DFT results

monoclinic Zr$_{3}$InN (C2/m, #12)
functional: r2SCAN
states at the Fermi level per eV per atom of its element (Zr 4d): 0.52
states at the Fermi level per eV per atom of its element (In 5s): 0.021
states at the Fermi level per eV per atom of its element (In 5p): 0.15
states at the Fermi level per eV per atom of its element (N 2p): 0.055

Ag3Au4Sn2 (P-1)
functional: r2SCAN
states at the Fermi level per eV per atom of its element (Ag 4d): 0.037
states at the Fermi level per eV per atom of its element (Au 5d): 0.060
states at the Fermi level per eV per atom of its element (Sn 5s): 0.080
states at the Fermi level per eV per atom of its element (Sn 5p): 0.36

orthorhombic YZnAl$_{4}$ (Cmcm, #63)
functional: r2SCAN
states at the Fermi level per eV per atom of its element (Y 4d): 0.66
states at the Fermi level per eV per atom of its element (Zn 3d): 0.017
states at the Fermi level per eV per atom of its element (Al 3p): 0.23

orthorhombic La$_{4}$Co$_{3}$Ni (Pmm2, #25)
functional: r2SCAN
states at the Fermi level per eV per atom of its element (La 5d): 0.63
states at the Fermi level per eV per atom of its element (La 4f): 0.059
states at the Fermi level per eV per atom of its element (Co 3d): 0.40
states at the Fermi level per eV per atom of its element (Ni 3d): 0.32

hexagonal Ti$_{2}$Fe$_{3}$Zn (P6$_{3}$/mmc, #194)
functional: r2SCAN
states at the Fermi level per eV per atom of its element (Ti 3d): 0.74
states at the Fermi level per eV per atom of its element (Fe 3d): 0.61
states at the Fermi level per eV per atom of its element (Zn 3d): 0.031

Zr6Pd16Al7 (Fm-3m)
functional: r2SCAN
states at the Fermi level per eV per atom of its element (Zr 4d): 0.90
states at the Fermi level per eV per atom of its element (Pd 4d): 0.21
states at the Fermi level per eV per atom of its element (Al 3p): 0.50

tetragonal SrPt$_{2}$CuAl (I$\bar{4}$m2, #119)
functional: r2SCAN
states at the Fermi level per eV per atom of its element (Sr 4d): 0.35
states at the Fermi level per eV per atom of its element (Pt 5d): 0.28
states at the Fermi level per eV per atom of its element (Cu 3d): 0.16
states at the Fermi level per eV per atom of its element (Al 3p): 0.52

SrPdPtSi2 (I-4m2)
functional: r2SCAN
states at the Fermi level per eV per atom of its element (Sr 4d): 0.46
states at the Fermi level per eV per atom of its element (Pd 4d): 0.35
states at the Fermi level per eV per atom of its element (Pt 5d): 0.45
states at the Fermi level per eV per atom of its element (Si 3p): 0.48

monoclinic Y$_{2}$Ir$_{2}$Si (C2/c, #15)
functional: r2SCAN
states at the Fermi level per eV per atom of its element (Y 4d): 0.84
states at the Fermi level per eV per atom of its element (Ir 5d): 0.37
states at the Fermi level per eV per atom of its element (Si 3p): 0.37

orthorhombic NbMoB (Cmcm, #63)
functional: r2SCAN
states at the Fermi level per eV per atom of its element (Nb 4d): 0.49
states at the Fermi level per eV per atom of its element (Mo 4d): 0.48
states at the Fermi level per eV per atom of its element (B 2p): 0.085

Nd3TiSb5 (P63/mcm)
functional: r2SCAN+rVV10
states at the Fermi level per eV per atom of its element (Nd 5d): 0.26
states at the Fermi level per eV per atom of its element (Ti 3d): 0.62
states at the Fermi level per eV per atom of its element (Sb 5s): 0.011
states at the Fermi level per eV per atom of its element (Sb 5p): 0.31

tetragonal Zr$_{2}$MnGa (P4/mmm, #123)
functional: r2SCAN
states at the Fermi level per eV per atom of its element (Zr 4d): 0.65
states at the Fermi level per eV per atom of its element (Mn 3d): 0.42
states at the Fermi level per eV per atom of its element (Ga 4s): 0.018
states at the Fermi level per eV per atom of its element (Ga 4p): 0.19

orthorhombic SrCaSn$_{3}$ (Cmcm, #63)
functional: r2SCAN
states at the Fermi level per eV per atom of its element (Sr 4d): 0.23
states at the Fermi level per eV per atom of its element (Ca 3d): 0.21
states at the Fermi level per eV per atom of its element (Sn 5s): 0.040
states at the Fermi level per eV per atom of its element (Sn 5p): 0.26

monoclinic Sc$_{2}$Fe$_{2}$B$_{2}$C (C2/m, #12)
functional: r2SCAN
states at the Fermi level per eV per atom of its element (Sc 3d): 0.44
states at the Fermi level per eV per atom of its element (Fe 3d): 0.67
states at the Fermi level per eV per atom of its element (B 2p): 0.13
states at the Fermi level per eV per atom of its element (C 2p): 0.13

monoclinic CoMn$_{4}$O$_{8}$ (C2/m, #12)
functional: r2SCAN+U
states at the Fermi level per eV per atom of its element (Co 3d): 0.001
states at the Fermi level per eV per atom of its element (Mn 3d): 0.028
states at the Fermi level per eV per atom of its element (O 2p): 0.012

C15 Laves phase GdRu2 (Fd-3m)
functional: r2SCAN
states at the Fermi level per eV per atom of its element (Gd 5d): 0.40
states at the Fermi level per eV per atom of its element (Gd 4f): 0.022
states at the Fermi level per eV per atom of its element (Ru 4d): 1.16

monoclinic Cu$_{4}$Zn (C2/m, #12)
functional: r2SCAN
states at the Fermi level per eV per atom of its element (Cu 3d): 0.093
states at the Fermi level per eV per atom of its element (Zn 3d): 0.008

V3S (I-42m)
functional: r2SCAN
states at the Fermi level per eV per atom of its element (V 3d): 0.94
states at the Fermi level per eV per atom of its element (S 3p): 0.039

monoclinic Zr$_{4}$N$_{3}$ (C2/m, #12)
functional: r2SCAN
states at the Fermi level per eV per atom of its element (Zr 4d): 0.49
states at the Fermi level per eV per atom of its element (N 2p): 0.097

tetragonal TiNi$_{14}$Zn (P4/mmm, #123)
functional: r2SCAN
states at the Fermi level per eV per atom of its element (Ti 3d): 0.54
states at the Fermi level per eV per atom of its element (Ni 3d): 1.08
states at the Fermi level per eV per atom of its element (Zn 3d): 0.017

monoclinic Ta$_{4}$CS$_{5}$ (C2/m, #12)
functional: r2SCAN
states at the Fermi level per eV per atom of its element (Ta 5d): 0.29
states at the Fermi level per eV per atom of its element (C 2p): 0.025
states at the Fermi level per eV per atom of its element (S 3p): 0.061

tetragonal Ta$_{5}$Nb$_{4}$Mo (P4/mmm, #123)
functional: r2SCAN
states at the Fermi level per eV per atom of its element (Ta 5d): 1.01
states at the Fermi level per eV per atom of its element (Nb 4d): 1.18
states at the Fermi level per eV per atom of its element (Mo 4d): 0.93

Ni7Pt4 (P-1)
functional: r2SCAN
states at the Fermi level per eV per atom of its element (Ni 3d): 1.01
states at the Fermi level per eV per atom of its element (Pt 5d): 0.54

monoclinic Ba$_{5}$IrAg (C2/c, #15)
functional: r2SCAN
states at the Fermi level per eV per atom of its element (Ba 5d): 0.60
states at the Fermi level per eV per atom of its element (Ir 5d): 0.077
states at the Fermi level per eV per atom of its element (Ag 4d): 0.012

TiV3C2As2 (P3m1)
functional: r2SCAN
states at the Fermi level per eV per atom of its element (Ti 3d): 0.32
states at the Fermi level per eV per atom of its element (V 3d): 0.62
states at the Fermi level per eV per atom of its element (C 2p): 0.052
states at the Fermi level per eV per atom of its element (As 4s): 0.013
states at the Fermi level per eV per atom of its element (As 4p): 0.087

orthorhombic Y$_{6}$NiRh$_{5}$ (Cmmm, #65)
functional: r2SCAN
states at the Fermi level per eV per atom of its element (Y 4d): 0.36
states at the Fermi level per eV per atom of its element (Ni 3d): 0.54
states at the Fermi level per eV per atom of its element (Rh 4d): 0.44

tetragonal ScTiIr$_{2}$ (P4/mmm, #123)
functional: r2SCAN
states at the Fermi level per eV per atom of its element (Sc 3d): 0.25
states at the Fermi level per eV per atom of its element (Ti 3d): 1.35
states at the Fermi level per eV per atom of its element (Ir 5d): 0.73

monoclinic Ti$_{2}$Nb$_{4}$Al$_{3}$C$_{3}$ (C2/c, #15)
functional: r2SCAN
states at the Fermi level per eV per atom of its element (Ti 3d): 0.57
states at the Fermi level per eV per atom of its element (Nb 4d): 0.54
states at the Fermi level per eV per atom of its element (Al 3p): 0.13
states at the Fermi level per eV per atom of its element (C 2p): 0.063

orthorhombic VCrC (P2$_{1}$2$_{1}$2, #18)
functional: r2SCAN
states at the Fermi level per eV per atom of its element (V 3d): 0.72
states at the Fermi level per eV per atom of its element (Cr 3d): 0.94
states at the Fermi level per eV per atom of its element (C 2p): 0.053

BaN2 (I4/mmm)
functional: r2SCAN
states at the Fermi level per eV per atom of its element (Ba 5d): 0.022
states at the Fermi level per eV per atom of its element (N 2p): 0.11

orthorhombic ZrPdZn (Immm, #71)
functional: r2SCAN
states at the Fermi level per eV per atom of its element (Zr 4d): 1.02
states at the Fermi level per eV per atom of its element (Pd 4d): 0.18
states at the Fermi level per eV per atom of its element (Zn 3d): 0.009

orthorhombic Y$_{2}$PtSi$_{3}$ (Fmmm, #69)
functional: r2SCAN
states at the Fermi level per eV per atom of its element (Y 4d): 0.81
states at the Fermi level per eV per atom of its element (Pt 5d): 0.20
states at the Fermi level per eV per atom of its element (Si 3p): 0.14